DFT results

* Ta (100) covered by YOF (0001): r2SCAN+rVV10 (remark: this method missed its lab check) bulk static εr of the film material along the surface normal 11.3, bulk high-frequency dielectric constant of the film material along the film normal 3.11